First-principles data

Within PBEsol+D3(BJ), C5H9NO3S (P1) is found to have a computed band gap of 4.04 eV.

SrTeO4 (C2/c) was studied in r2SCAN, where its computed band gap equals 2.29 eV.

Within r²SCAN+rVV10, Mg5CBi2 (Cmcm) is found to have a computed band gap of 0.00 eV.

Within G0W0 with spin-orbit coupling, ZnBeO2 (Pna21) is found to have a computed band gap of 5.67 eV.

wurtzite CdSe (uniaxial strain ε = -1.5% along [11-20]) was studied in HSE06, where its computed band gap equals 1.51 eV. Experiment gives unstrained CdSe (hexagonal, P63mc) a band gap of 1.74 eV.

Within r2SCAN, K2MgSiO4 (C2221) is found to have a computed band gap of 4.58 eV.

Within HSE06, FrCdCl3 (Pm-3m) is found to have a computed band gap of 3.15 eV.

Ge3SeTe2 (P3m1) was studied in TASK, where its computed band gap equals 0.76 eV.

LaNi4Ga (Cmmm) was studied in HSE06, where its computed band gap equals 0.00 eV.

LiCeSbO (P4/nmm) was studied in HSE06, where its computed band gap equals 0.00 eV.

Within DD-r²SCANH, Na2ZnSiSe4 (I-42m) is found to have a computed band gap of 2.61 eV.

Within LDA, LaAg2Al2 (I4/mmm) (at 6 gigapascals) is found to have a computed band gap of 0.00 eV.

Within rev-vdW-DF2, Tl2O (P-3m1) (in the unit cell of Cs2O) is found to have a computed band gap of 0.28 eV.

Within HSE06, AgPb(CO3)2 (C2/c) is found to have a computed band gap of 1.35 eV.

HfZrS2Se2 (P1) was studied in RS-DDH, where its computed band gap equals 1.26 eV.

Within HSE06, Sc2InYN4 (R3m) is found to have a computed band gap of 1.75 eV.

Within HSE06, Ba3PtAs4 (Immm) is found to have a computed band gap of 0.10 eV.

Within TASK, Cd3Zn5S8 (P3m1) (in the unit cell of Mg3Zn5S8) is found to have a computed band gap of 2.95 eV.

Ca2PO3N (Pnma) was studied in HSE06, where its computed band gap equals 5.48 eV.

Ti2GaGe3 (Amm2) (biaxial ε∥ = +1.6%, (001) plane) was studied in r²SCAN+SOC, where its computed band gap equals 0.00 eV.

Within HSE06, Na3TlF6 (P21/c) is found to have a computed band gap of 5.56 eV.

Ni3Nb(PO4)4 (Pm) was studied in r²SCAN+U, where its computed band gap equals 0.00 eV.

CdSb (Pbca) (on the r2SCAN+rVV10 structure) was studied in TASK, where its computed band gap equals 0.67 eV. In the lab, CdSb (Pbca) shows a band gap of 0.5 eV.

Within HSE06, UO3 (P212121) (+3.6% shear strain between [100] and [010]) is found to have a computed band gap of 3.78 eV. In experiments on unstrained UO3 (phase not stated), the band gap is 2.3 eV.